DFT results

formula; symmetry; functional; result
YScMgAg; F-43m, No. 216; r²SCAN; "states at the Fermi level per eV per atom of its element (Y 4d) 1.20; states at the Fermi level per eV per atom of its element (Sc 3d) 1.29; states at the Fermi level per eV per atom of its element (Ag 4d) 0.097"
Ca3In2; C2/c, No. 15; r²SCAN; "states at the Fermi level per eV per atom of its element (Ca 3d) 0.39; states at the Fermi level per eV per atom of its element (In 5s) 0.032; states at the Fermi level per eV per atom of its element (In 5p) 0.73"
Y6MgCu2; Immm, No. 71; r²SCAN; "states at the Fermi level per eV per atom of its element (Y 4d) 0.92; states at the Fermi level per eV per atom of its element (Cu 3d) 0.075"
MnNbS4; P2/m, No. 10; r²SCAN+rVV10; "states at the Fermi level per eV per atom of its element (Mn 3d) 0.40; states at the Fermi level per eV per atom of its element (Nb 4d) 0.74; states at the Fermi level per eV per atom of its element (S 3p) 0.20"
ZrNbMo14; Cmmm, No. 65; r²SCAN; "states at the Fermi level per eV per atom of its element (Zr 4d) 0.25; states at the Fermi level per eV per atom of its element (Nb 4d) 0.34; states at the Fermi level per eV per atom of its element (Mo 4d) 0.45"
LaMn3Ge2; P63/mmc, No. 194; r²SCAN; "states at the Fermi level per eV per atom of its element (La 5d) 0.62; states at the Fermi level per eV per atom of its element (La 4f) 0.11; states at the Fermi level per eV per atom of its element (Mn 3d) 0.74; states at the Fermi level per eV per atom of its element (Ge 4s) 0.009; states at the Fermi level per eV per atom of its element (Ge 4p) 0.21"
Ca4AgAu3; Pmm2; r²SCAN; "states at the Fermi level per eV per atom of its element (Ca 3d) 0.56; states at the Fermi level per eV per atom of its element (Ag 4d) 0.031; states at the Fermi level per eV per atom of its element (Au 5d) 0.043"
Ca4RhO6; R-3c; r²SCAN; "states at the Fermi level per eV per atom of its element (Ca 3d) 0.012; states at the Fermi level per eV per atom of its element (Rh 4d) 0.65; states at the Fermi level per eV per atom of its element (O 2p) 0.081"